r2SCAN+rVV10 with HSE06 band edges predicts that the point defect Si_Ga in rhombohedral GaAlSb2 (gallium aluminum antimonide) [R3m] (at the chemical potential limit most favorable to the defect) has a defect formation energy with EF halfway between the VBM and CBM of 0.75 eV.

r2SCAN with HSE06 band edges predicts that the point defect F_O in dolomite CaMg(CO3)2 [R-3] (at the chemical potential limit most favorable to the defect) has a defect formation energy with EF halfway between the VBM and CBM of 2.47 eV.

r2SCAN with HSE06 band edges predicts that Si on Al's site in AgZn2AlSe4 [I-42m] (in the growth that favours it most) (remark: further charges may be stable) has a defect formation energy with EF halfway between the VBM and CBM of 0.38 eV.

r2SCAN with HSE06 band edges gives the point defect S_F in hexagonal tungsten bronze-type AlF3 (lattice site 16h, frac. coords 0.18 0.11 0.53, in the growth limit where the defect forms most readily) (remark: further charges may be stable) a defect formation energy with EF halfway between the VBM and CBM of 2.43 eV.

r2SCAN with HSE06 band edges gives the point defect V_Ho in trigonal Li3HoSb2 (lithium holmium antimonide) [P-3m1] (at the chemical potential limit most favorable to the defect) (remark: further charges may be stable) a defect formation energy with EF halfway between the VBM and CBM of 1.03 eV.

r2SCAN with HSE06 band edges predicts that dysprosium incorporated on the indium sublattice in ordered In₀.₂₅Ga₀.₇₅N [No. 8] (at the chemical potentials of the host's decomposition phases) has a defect formation energy with EF halfway between the VBM and CBM of 1.19 eV.

r2SCAN with HSE06 band edges gives Cu vacancy in Ca3Cu2Zn2As4 [P-3m1] (in the growth that favours it most) (remark: Its formation energy is below zero at every Fermi level, so either the crystal takes up this defect in bulk, or a competing phase that would limit it isn't listed) a defect formation energy with EF halfway between the VBM and CBM of -0.44 eV.

r2SCAN with HSE06 band edges gives the point defect V_O in monoclinic BaY4Si5O17 [P21/m] (Wyck. 2a, frac. coords. 0 0 0, most defect-favoring growth limit) (remark: further charges may be stable) a defect formation energy with EF halfway between the VBM and CBM of -0.06 eV.

r2SCAN with HSE06 band edges gives the point defect La_Ca in trigonal CaMg2As2 (calcium magnesium arsenide) [P-3m1] (at the chemical potential limit most favorable to the defect) a defect formation energy with EF halfway between the VBM and CBM of -0.34 eV.

r2SCAN with HSE06 band edges predicts that interstitial H in Cu3NbSe2S2 [Cmm2] (in the growth that favours it most) has a defect formation energy with EF halfway between the VBM and CBM of 2.07 eV.

r2SCAN with HSE06 band edges predicts that the point defect Al_Zn in cubic Ba2ZnMoO6 (barium zinc molybdenum oxide) [Fm-3m] (at the chemical potential limit most favorable to the defect) (remark: further charges may be stable) has a defect formation energy with EF halfway between the VBM and CBM of -0.86 eV.

r2SCAN with HSE06 band edges predicts that the point defect O_Sb in cubic Ga8SbAs7 [F-43m] (at the chemical potential limit most favorable to the defect) has a defect formation energy with EF halfway between the VBM and CBM of 1.83 eV.